With AM05, we obtain for K2TlPO4 (space group I-42m) a volume of the unit cell of 289.5 Å³ and a number of formula units Z of 2.

With DFT (r2SCAN), we obtain for Au2HgSiS2Se2 (space group Fmm2) a unit cell volume of 762.2 Å³, a number of atoms in the cell of 32 and a volume per atom of 23.82 Å³.

Calculations on Ti4Ni2O (space group Fd-3m) with rVV10 yield a unit cell volume (Z = 16) of 1471 Å³.

Calculations on CoZn (space group Pmmn) with SCAN+rVV10 (remark: doubtful: it relaxed to a cell whose proportions differ from the given one's by over 8%) yield a conventional cell volume of 47.86 Å³ and a number of atoms in the cell of 4.